Simulation summary

Formula	Space group	Case	Functional	Calculated E_gap [eV]
ordered Mo0.5W0.5CuRh	No. 44	-	r²SCAN	0.00
ordered In0.125Ga0.375Al0.5N	No. 156	-	HSE06	2.54
TlNbOCl4	C2	-	HSE06	2.62
zinc gallium oxide (Zn2Ga2O5)	No. 160	+3% biaxial strain in (10-10), no Poisson relaxation	HSE06	2.66
calcium acetylide	No. 139	-	revPBE+D3	1.30
magnesium aluminum selenide (MgAl2Se4)	No. 166	-	HSE06+D3	2.26
lithium selenate	No. 148	-	HSE06	6.27
ZrAgCd	P63/mmc	-	r²SCAN	0.00
AgCu2PSe4	P-42m	on the lattice of AgCu2VSe4	HSE06	0.00
ordered ZnSe0.8Te0.2	No. 119	+2% biaxial strain in (100), no Poisson relaxation	optB88-vdW	0.64
intermetallic MgIn3Sn2	-	(010) surface slab, approximately 14 Å thick, indexed in the ordered unit cell, with Ga on the outermost Sn sites	PBEsol	0.00
intermetallic V2CoPd	No. 123	(110) facet, t_film = 3.7 Å	WC	0.00